Computed values

At the r2SCAN level, Mg4CoIn (space group Immm, No. 71) shows a bulk modulus B0 of 48 GPa.
At the r2SCAN level, RhAsS (space group Pca21, No. 29) shows a S 3p orbital occupancy per atom of 4.4 and an occupied S 3p band center relative to the valence band maximum of -3.91 eV.
At the r2SCAN shifted to the HSE06 gap level, Lu2Mo4O15 (space group P21/c, No. 14) shows a long-wavelength refractive index of 2.01, a clamped-ion dielectric permittivity ε(∞) of 4.02, a real refractive index (589 nm) of 2.06, a static electronic birefringence of 0.064, an optical anisotropy Δn (589 nm) of 0.068 and a Vd of 26.
According to SOGGA, Rb5AgO2Te (space group P4/mmm, No. 123) has a theoretical largest spacing between adjacent energy levels near the Fermi level of 1.283 eV and a theoretical highest occupied to lowest unoccupied eigenvalue gap of 1.283 eV.
According to r2SCAN+rVV10, RbNa2Tl3I6 (space group C2/m, No. 12) has a principal component of the electric field gradient at the rubidium site of -1.86 ×10²¹ V/m², an electric field gradient asymmetry η at the rubidium nucleus of 0.99, a Rb quadrupolar coupling constant CQ (absolute value) of 6.01 MHz, a highest ν_NQR(Rb) of 3.46 MHz, a principal component of the electric field gradient at the sodium site of -0.29 ×10²¹ V/m² and an electric field gradient asymmetry η at the sodium nucleus of 0.28.
According to LDA, CoNi2Si4 (space group R-3m, No. 166) has a density of states within about 0.2 eV of the Fermi energy of 0.380 states/eV per atom.
According to r2SCAN+rVV10, Ca2YMgTe4 (space group P2/m) has a ⟨q_Bader⟩(Ca) of 1.43 e, a ⟨q_Bader⟩(Y) of 1.72 e, a ⟨q_Bader⟩(Mg) of 1.64 e and a ⟨q_Bader⟩(Te) of -1.56 e.
At the r2SCAN level, Y2Zn3Si (space group Pmc21, No. 26) shows a nearest-neighbour Zn–Si distance of 2.48 angstrom, a minimum Zn–Zn interatomic distance of 2.50 angstrom and a nearest-neighbour Y–Zn distance of 2.93 angstrom.
According to r2SCAN+U, UV2O6 (space group P-31m, No. 162) has a D_calc of 7.04 g/cm³.
According to r2SCAN+rVV10, Pm-3m ZrRu(100) on Fm-3m Cs2SnCl6(100) (remark: this method failed a lab check: work of separation) has an interface separation energy of 0.49 J/m2.
At the r2SCAN+rVV10 level, La5SbS4 (space group Immm, No. 71) shows a principal component of the electric field gradient at the antimony site of -2.87 ×10²¹ V/m², an electric field gradient asymmetry η at the antimony nucleus of 0.19, a Sb quadrupolar coupling constant CQ (absolute value) of 37.7 MHz and a highest ν_NQR(Sb) of 11.2 MHz.
According to derived from the RPA on a second structure type (on r2SCAN's orbitals), half-Heusler ScRhTe has an absolute value of ΔE_RPA relative to the ZrBeSi structure type of 333 meV per atom.
At the r2SCAN level, Er3Si5(0001)/Si(111) junction with Pt replacing Er at the interface (areal density 1.3 × 10¹⁴ cm⁻²) (remark: another sort of site lies lower; an idealized interface; this method failed its lab check) shows an energy on the substitutional site in the interior of Si relative to the main interface site of 0.45 eV, an energy on the Er site in the first atomic layer of Er3Si5 relative to the main interface site of 0.00 eV, an interfacial interstitial energy relative to the main interface site of -2.19 eV, an energy at the Si site in bulk Er3Si5 relative to the main interface site of -2.03 eV and an energy at the Er site in bulk Er3Si5 relative to the main interface site of -0.12 eV.
According to PBEsol, PbBeSnTe3 (space group Imm2, No. 44) has a minimum optical phonon frequency ω_min at the Γ point (imaginary modes negative) of -264.1 1/cm.
According to PBEsol, Mn5B2Sn (space group I4/mcm) has a net spin moment of 0.96 Bohr magnetons per atom.
According to r2SCAN, Cs2AgCl7 (space group I4/mmm, No. 139) (+2.4% [001] uniaxial strain) has an energy relative to the unstrained structure of 1.854 meV per atom and an applied uniaxial stress (σ > 0 for tension) of 0.755 GPa.
According to r2SCAN, rubidium dimolybdate (Rb2Mo2O7) (space group Ama2, No. 40) has a stiffness coefficient c44 of 11.8 GPa, a stiffness coefficient c55 of 14.7 GPa and a stiffness coefficient c66 of 14.0 GPa.
At the r2SCAN+rVV10 level, ZrSeS2 (space group P21/m, No. 11) shows a monolayer strain on release from the crystal of 0.0 %, a bulk interlayer spacing of 9.05 angstrom and a closest interlayer contact distance of 3.61 angstrom.
According to r2SCAN+U, NaCrW2O8 (space group P2/c) has a theoretical electronic band gap of 2.41 eV.
At the r2SCAN+D3(BJ) level, HgB2C8N8 (space group P-3m1, No. 164) shows a C33 of 31.57 GPa, a C44 of 5.18 GPa and a Voigt-Reuss-Hill Poisson ratio ν_VRH of 0.351.
At the r2SCAN level, YPd9Al2 (space group P4/mmm, No. 123) (remark: metallic, and in good metals electrons carry most of the heat) shows a K/G of 3.21, a speed of sound (longitudinal) of 4.82 km s⁻¹, a sound velocity vT (shear mode) of 2.26 km s⁻¹, an average sound velocity of 2.55 km s⁻¹, a Debye temperature of 305 K and a κ_min of 0.84 W/m-K.
At the r2SCAN+rVV10 level, the Cr(110)/Li2O(111) interface (remark: this method failed a lab check: a work of adhesion's change between two substrates) shows a work of interfacial separation per unit area of 0.59 J/m2, a work of adhesion (limited to the metal's work of cohesion) of 0.59 J/m2 and an equilibrium wetting angle θeq of 144 deg.
At the r2SCAN with HSE06 band edges level, a substitutional N impurity at the O site in Bi3Al5O12 (space group Ia-3d, No. 230) (remark: further charges may be stable) shows a (0/-) acceptor level above the valence band of 1.11 eV and a (0/-) acceptor level below the conduction band of 3.25 eV.
At the r2SCAN level, YHf2P3 (space group P-3m1) shows a λ at the reflectance dip of 600 nm and a minimum reflectance of the dip of 28 %.
At the r2SCAN level, RbAgCdSe2 (space group I-4m2) shows an E_form of -0.82 eV atom⁻¹.
According to r2SCAN, Sr2Pd3In6 (space group P-62m, No. 189) has a Pd quadrupolar coupling constant CQ (absolute value) of 77.8 MHz and a highest ν_NQR(Pd) of 23.3 MHz.
At the r2SCAN level, orthorhombic ZnGeN2 (space group Pna21) shows a D_calc of 6.05 g/cm³, an energy relative to competing phases of -231 meV per atom and an atomisation energy per atom of 4.04 eV atom⁻¹.
At the a dielectric-dependent hybrid+SOC level, the LaScO3–PbHf0.5Ti0.5O3 heterointerface, (001) orientation, at the in-plane lattice constant of PbHf0.5Ti0.5O3 shows a hole barrier from LaScO3 into PbHf0.5Ti0.5O3 of -0.939 eV, a theoretical bandgap of LaScO3 of 6.181 eV and a theoretical bandgap of PbHf0.5Ti0.5O3 of 3.279 eV.
At the r2SCAN+rVV10 level, glassy (ZnO)0.64(SnO2)0.36 (remark: a learned potential made the glass) shows a harmonic vibrational heat capacity per unit mass at 100 K of 0.197 kJ/(kg K), a harmonic vibrational heat capacity per unit mass at 150 K of 0.284 kJ/(kg K), a harmonic vibrational heat capacity per unit mass at 200 K of 0.351 kJ/(kg K), a harmonic vibrational heat capacity per unit mass at 250 K of 0.400 kJ/(kg K), a harmonic vibrational heat capacity per unit mass at 300 K of 0.435 kJ/(kg K) and a harmonic vibrational heat capacity per unit mass at 400 K of 0.478 kJ/(kg K).
At the r2SCAN level, Ti2Ga3 (space group P4/m, No. 83) shows a shear modulus μ of 78.7 GPa, a Young modulus of 194 GPa, a lateral contraction ratio ν of 0.23, a D_calc of 6.54 g/cm³, an incompressibility K of 119 GPa and an elastic anisotropy index Aᵁ of 0.28.
According to HSE03, Mo2S2SeTe (space group P3m1) has a theoretical electronic band gap of 0.77 eV.
At the r2SCAN level, YSc3Fe6Si2 (space group P3m1, No. 156) shows a volume of 15.0 Å³/atom.